Cu$_{2}$HgGeTe$_{3}$S [Cm], conduction electrons | HSE06 + spin-orbit coupling | thermoelectric power (TEP) at 300 K with doping of 1e+18 per cubic centimetre -264 μV/K | thermoelectric power (TEP) at 300 K with doping of 1e+19 per cubic centimetre -109 μV/K | thermoelectric power (TEP) at 300 K with doping of 1e+20 per cubic centimetre -39 μV/K